Crystal & Symmetry & Functional & Remark & Result & measured \\
\hline
Sc2O3 & Pna21 & r2SCAN meta-GGA & - & electronic part of the relative permittivity (εel) 4.19; frequency of the lowest Γ-point optical mode 86 cm^-1; maximum zone-center phonon frequency with LO-TO splitting 780 cm^-1; average polar-mode frequency ⟨ω⟩ 214 cm^-1 & Sc2O3 (Ia-3): electronic permittivity 3.96 (square of refractive index) \\
Mg2Cr3VS8 & R-3m & r²SCAN and HSE06 & - & electronic part of the relative permittivity (εel) 6.60; ionic dielectric constant 3.75; refractive index 2.57; birefringence δ 0.005; reflectivity below the band gap 0.193; optical polarizability 41.3 Å³ per formula unit & - \\
CaAl2Cl8 & I41/acd & r²SCAN and r²SCAN+rVV10 & - & electronic part of the relative permittivity (εel) 2.50; refractive index 1.58; birefringence δ 0.002; reflectivity below the band gap 0.051; optical polarizability 24.6 Å³ per formula unit; highest infrared-active longitudinal optical mode frequency 544 cm^-1 & - \\
B1 RbBr & - & B3LYP & - & electronic part of the relative permittivity (εel) 2.32 & electronic permittivity 2.33 \\
SrYAgTe2Se & Cmcm & r²SCAN and r²SCAN+rVV10 & - & electronic part of the relative permittivity (εel) 7.77; ionic dielectric constant 8.35; refractive index 2.79; birefringence δ 0.085; reflectivity below the band gap 0.223; optical polarizability 28.3 Å³ per formula unit & - \\
Bi3AsS6 & P21/m & r²SCAN and r²SCAN+rVV10 & has imaginary modes & electronic part of the relative permittivity (εel) 11.2; refractive index 3.35; birefringence δ 0.791; reflectivity below the band gap 0.292; optical polarizability 47.5 Å³ per formula unit; highest infrared-active longitudinal optical mode frequency 366 cm^-1 & - \\
Ca4YO(BO3)3 & Cm & HSE06 hybrid DFT & - & electronic part of the relative permittivity (εel) 2.90; refractive index 1.70; birefringence δ 0.038; reflectivity below the band gap 0.068; optical polarizability 20.6 Å³ per formula unit & size of the birefringence 0.041 (single crystal, at 1064 nm); Ca4YO(BO3)3 (Cm): refractive index 1.7152 (single crystal, at 1061 nm, middle principal value, Nd-doped) \\
ZnFeTi(PO4)3 & R3c & HSE06 hybrid DFT & - & electronic part of the relative permittivity (εel) 3.29; refractive index 1.81; birefringence δ 0.000; reflectivity below the band gap 0.084; optical polarizability 22.4 Å³ per formula unit & - \\